At the PBEsol+DMFT level, Y2ScNi9 (R-3m) shows a Sommerfeld constant of 50.54 mJ/(mol K²). At the PBEsol+DMFT level, A15 V3Ir (Pm-3n) (uniaxially strained by +1.5% along [001]) shows a Sommerfeld constant of 8.208 mJ/(mol K²). At the DFT-PBEsol level, PtCu3 (Cmmm) shows a softest optical mode frequency at q = 0 (negative if unstable) of 79.24 cm-1, a mean coefficient of linear thermal expansion at T = 300 K of 11.48 ×10⁻⁶ K⁻¹, a Grüneisen parameter at 300 K of 2.120, a constant-pressure heat capacity at 300 K of 97.64 J/(mol K) and a 298.15 K entropy of 136.92 J/(mol K). According to PBEsol+DMFT, L12 TiPd3 has a Sommerfeld constant of 3.992 mJ/(mol K²).